Within DFT-r2SCAN, Y11FeF36 (P1) is found to have a cell volume of 546.2 Å³ and a number of atoms in the cell of 48.

Within DFT-r2SCAN, Au2InSc (Fm-3m, cubic) is found to have a cell volume (Z = 4) of 305.9 Å³ and a volume per atom of 19.12 Å³.

TiCo2Be (Fm-3m) was studied in DFT-PBEsol, where its cell volume (Z = 4) equals 168.0 Å³.

BiEr4Ni2Sm (I4/mcm, tetragonal) was studied in DFT-PBE, where its cell volume equals 791.0 Å³, its number of atoms in the cell equals 32 and its volume per atom equals 24.72 Å³.

Within DFT-HSE06, Bi2ClO4Sm (P4/mmm, tetragonal) is found to have a cell volume (8 atoms) of 136.9 Å³.

Within SevenNet-l3i5 (machine-learned potential), Ag2LaSb2Sr (P-3m1, trigonal) is found to have a cell volume (Z = 1) of 170.5 Å³.

Within optB88-vdW, CuTiW (I4mm, tetragonal) is found to have a cell volume of 88.62 Å³, a number of atoms in the cell of 6 and a volume per atom of 14.77 Å³.

Within DFT-HSE06, AgCuIn2SeS3 (P1) is found to have a cell volume of 191.2 Å³ and a number of formula units Z of 1.

Within DFT-PBEsol, As3Au8Cs2PRb2 (C222, orthorhombic) is found to have a cell volume of 1049 Å³, a number of formula units Z of 2 and a volume per atom of 32.79 Å³.

Within optB86b-vdW, AlF4Ga3O4 (C2, monoclinic) is found to have a cell volume of 262.6 Å³, a number of formula units Z of 2 and a volume per atom of 10.94 Å³.

Ba2CuInS4 (I-4) was studied in DFT-HSE06, where its cell volume equals 417.4 Å³, its number of formula units Z equals 2 and its volume per atom equals 26.09 Å³.

Hg2Na (P6/mmm, hexagonal) was studied in PET-OMat-S (machine-learned potential), where its cell volume equals 78.49 Å³ and its number of atoms in the cell equals 3.